Calculated properties

| formula | symmetry | functional | cell volume [Å³] | number of atoms in the cell |
|---|---|---|---|---|
| CuAu-I ordered InGaAs2 | P-4m2, No. 115 | DFT-PBEsol | 102.0 | 4 |